DFT results

When CoPtSi4 [P4/mmm] is calculated with r²SCAN, the elastic constant C$_{11}$ is 268 GPa, the elastic constant C$_{12}$ is 99.8 GPa, the elastic constant C$_{13}$ is 158 GPa, the elastic constant C$_{33}$ is 254 GPa, the elastic constant C$_{44}$ is 79.4 GPa and the elastic constant C$_{66}$ is 35.5 GPa.
We ran r2SCAN+U on perovskite YTiO$_{3}$ [Pnma] and found that its elastic constant C$_{11}$ is 311 GPa, its elastic constant C$_{12}$ is 159 GPa, its elastic constant C$_{13}$ is 158 GPa, its elastic constant C$_{22}$ is 262 GPa, its elastic constant C$_{23}$ is 107 GPa and its elastic constant C$_{33}$ is 290 GPa.
We ran r²SCAN on tetragonal FeOsZn [P4/nmm] and found that its elastic constant C$_{11}$ is 403 GPa, its elastic constant C$_{12}$ is 46.2 GPa, its elastic constant C$_{13}$ is 116 GPa, its elastic constant C$_{33}$ is 211 GPa, its elastic constant C$_{44}$ is 95.4 GPa and its elastic constant C$_{66}$ is 92.3 GPa.
When Cu2ZrTeS2 [C2/m] is calculated with r²SCAN, the elastic constant C$_{46}$ is 1.5 GPa.
We ran r²SCAN on triclinic Ho$_{2}$Cu(SO$_{4}$)$_{2}$(TeO$_{3}$)$_{2}$ [P-1] and found that its elastic constant C$_{45}$ is 6.4 GPa, its elastic constant C$_{46}$ is -3.3 GPa and its elastic constant C$_{56}$ is 2.4 GPa.
We ran r2SCAN+U on monoclinic Co$_{3}$In$_{2}$O$_{8}$ [C2/m] and found that its elastic constant C$_{46}$ is -4.9 GPa.
When orthorhombic NdMnB$_{4}$ [Pbam] is calculated with r²SCAN, the elastic constant C$_{11}$ is 455 GPa, the elastic constant C$_{12}$ is 41.3 GPa, the elastic constant C$_{13}$ is 71.3 GPa, the elastic constant C$_{22}$ is 444 GPa, the elastic constant C$_{23}$ is 69.1 GPa and the elastic constant C$_{33}$ is 289 GPa.
When HgGa2Se3S [P1] is calculated with r2SCAN+rVV10, the elastic constant C$_{24}$ is 2.5 GPa, the elastic constant C$_{25}$ is 0.1 GPa, the elastic constant C$_{26}$ is 0.3 GPa, the elastic constant C$_{34}$ is 2.4 GPa, the elastic constant C$_{35}$ is -2.9 GPa and the elastic constant C$_{36}$ is -0.1 GPa.
We ran r²SCAN on KVO2(SeO4)·3H2O [P21] and found that its elastic constant C$_{46}$ is -1.0 GPa.
When monoclinic MgPdAu [Cm] is calculated with r²SCAN, the elastic constant C$_{44}$ is 65.8 GPa, the elastic constant C$_{55}$ is 41.3 GPa, the elastic constant C$_{66}$ is 62.5 GPa, the elastic constant C$_{15}$ is 18.5 GPa, the elastic constant C$_{25}$ is 1.5 GPa and the elastic constant C$_{35}$ is -17.3 GPa.
When MgNb4VO12 [P1] is calculated with r2SCAN+U, the elastic constant C$_{11}$ is 198 GPa, the elastic constant C$_{12}$ is 62.1 GPa, the elastic constant C$_{13}$ is 67.1 GPa, the elastic constant C$_{22}$ is 192 GPa, the elastic constant C$_{23}$ is 88.1 GPa and the elastic constant C$_{33}$ is 230 GPa.
We ran r2SCAN+U on Li2MnBr4 [Cmmm] and found that its elastic constant C$_{44}$ is 15.5 GPa, its elastic constant C$_{55}$ is 10.1 GPa and its elastic constant C$_{66}$ is 14.8 GPa.
We ran r²SCAN on hexagonal SrGaPO [P6$_{3}$mc] and found that its elastic constant C$_{11}$ is 144 GPa, its elastic constant C$_{12}$ is 51.3 GPa, its elastic constant C$_{13}$ is 42.0 GPa, its elastic constant C$_{33}$ is 107 GPa and its elastic constant C$_{44}$ is 39.7 GPa.
When rhombohedral Sc$_{2}$Au$_{4}$ZnGa [R-3m] is calculated with r²SCAN, the elastic constant C$_{11}$ is 149 GPa, the elastic constant C$_{12}$ is 112 GPa, the elastic constant C$_{13}$ is 100 GPa, the elastic constant C$_{33}$ is 157 GPa, the elastic constant C$_{44}$ is 12.7 GPa and the elastic constant C$_{14}$ is -7.4 GPa.
When tetragonal Pt$_{6}$ZnGa [P4/mmm] is calculated with r²SCAN, the elastic constant C$_{11}$ is 314 GPa, the elastic constant C$_{12}$ is 201 GPa, the elastic constant C$_{13}$ is 200 GPa, the elastic constant C$_{33}$ is 313 GPa, the elastic constant C$_{44}$ is 102 GPa and the elastic constant C$_{66}$ is 102 GPa.
When Ni6SnTeSe [I4mm] is calculated with r²SCAN, the elastic constant C$_{11}$ is 196 GPa, the elastic constant C$_{12}$ is 91.0 GPa, the elastic constant C$_{13}$ is 101 GPa, the elastic constant C$_{33}$ is 182 GPa, the elastic constant C$_{44}$ is 63.5 GPa and the elastic constant C$_{66}$ is 59.7 GPa.
We ran r²SCAN on rhombohedral Ba$_{9}$Y$_{2}$Si$_{6}$O$_{24}$ [R-3] and found that its elastic constant C$_{15}$ is -9.2 GPa.
We ran r²SCAN on V6CN3 [R3] and found that its elastic constant C$_{11}$ is 497 GPa, its elastic constant C$_{12}$ is 161 GPa, its elastic constant C$_{13}$ is 218 GPa, its elastic constant C$_{33}$ is 457 GPa, its elastic constant C$_{44}$ is 138 GPa and its elastic constant C$_{14}$ is -13.2 GPa.
When orthorhombic KInBr$_{4}$ (potassium tetrabromoindate) [Pnna] is calculated with r2SCAN+rVV10, the elastic constant C$_{11}$ is 27.2 GPa, the elastic constant C$_{12}$ is 10.1 GPa, the elastic constant C$_{13}$ is 9.0 GPa, the elastic constant C$_{22}$ is 20.3 GPa, the elastic constant C$_{23}$ is 7.8 GPa and the elastic constant C$_{33}$ is 24.1 GPa.
We ran r2SCAN+U on Ca2CrTa2O8 [P-1] and found that its elastic constant C$_{45}$ is 8.9 GPa, its elastic constant C$_{46}$ is 1.8 GPa and its elastic constant C$_{56}$ is 0.4 GPa.
When NiGa2VO6 [C2/c] is calculated with r2SCAN+U, the elastic constant C$_{11}$ is 275 GPa, the elastic constant C$_{12}$ is 120 GPa, the elastic constant C$_{13}$ is 118 GPa, the elastic constant C$_{22}$ is 259 GPa, the elastic constant C$_{23}$ is 133 GPa and the elastic constant C$_{33}$ is 322 GPa.
We ran r²SCAN on C₂MnY₂ [C2/m, monoclinic] and found that its elastic constant C$_{11}$ is 209 GPa, its elastic constant C$_{12}$ is 46.6 GPa, its elastic constant C$_{13}$ is 51.9 GPa, its elastic constant C$_{22}$ is 240 GPa, its elastic constant C$_{23}$ is 40.0 GPa and its elastic constant C$_{33}$ is 194 GPa.
When tetragonal YBiOS$_{2}$ [P4/nmm] is calculated with r2SCAN+rVV10, the elastic constant C$_{11}$ is 162 GPa, the elastic constant C$_{12}$ is 63.9 GPa, the elastic constant C$_{13}$ is 35.9 GPa, the elastic constant C$_{33}$ is 93.5 GPa, the elastic constant C$_{44}$ is 13.2 GPa and the elastic constant C$_{66}$ is 81.3 GPa.
When triclinic Pd$_{8}$SnAs$_{2}$ [P-1] is calculated with r²SCAN, the elastic constant C$_{24}$ is -1.5 GPa, the elastic constant C$_{25}$ is -3.7 GPa, the elastic constant C$_{26}$ is 5.9 GPa, the elastic constant C$_{34}$ is 2.2 GPa, the elastic constant C$_{35}$ is 5.7 GPa and the elastic constant C$_{36}$ is -6.7 GPa.